Calculated properties

Bi12TiO20 (I23) by r2SCAN → mean linear thermal expansivity at 1000 K 18.3 ppm/°C
Ti8ON7 (Fm-3m) by r2SCAN → mean linear thermal expansivity at 1000 K 8.6 ppm/°C, mean linear thermal expansivity at 1300 K 8.8 ppm/°C
Ba3NiO4 (R-3) by r2SCAN+U → mean linear thermal expansivity at 100 K 12.1 ppm/°C, mean linear thermal expansivity at 200 K 15.6 ppm/°C, mean linear thermal expansivity at 300 K 16.7 ppm/°C, mean linear thermal expansivity at 400 K 17.2 ppm/°C, mean linear thermal expansivity at 500 K 17.4 ppm/°C, mean linear thermal expansivity at 700 K 17.6 ppm/°C
La2MoO6 (I41/acd) by r2SCAN → mean linear thermal expansivity at 1000 K 11.5 ppm/°C, mean linear thermal expansivity at 1300 K 11.5 ppm/°C